First-principles data

ordered Zr₀.₅Ti₀.₅O₂ (space group Pnc2); PET-OMat-S (machine-learned potential); conventional cell volume 139.9 Å³; number of atoms in the cell 12
Br₃Er₂NdO₃ (space group P3̄m1); r²SCAN; cell volume V 394.2 Å³; number of formula units Z 2; volume per atom 21.90 Å³
ordered Cs₀.₆Li₀.₄I (space group Pnma); r²SCAN; conventional cell volume (40 atoms) 1817 Å³; volume per atom 45.42 Å³
BaInP (space group Pnma); r²SCAN; volume of the unit cell 365.6 Å³; number of formula units Z 4; volume per atom 30.47 Å³
CaO₆SrTi₂ (space group P4/mmm); MACE-MPA-0 (machine-learned potential); unit cell volume 120.1 Å³; number of formula units Z 1
LaZrN2 (space group R-3m); r²SCAN; unit cell volume (hexagonal axes) 175.4 Å³; number of atoms in the cell 12
Fe₄RuSi₅ (space group R3̄m); PBEsol; cell volume V (hexagonal axes, Z = 3) 320.7 Å³; volume per atom 10.69 Å³
Al₂RhRu (space group P4/mmm); PET-OMat-S (machine-learned potential); unit cell volume 53.95 Å³; number of formula units Z 1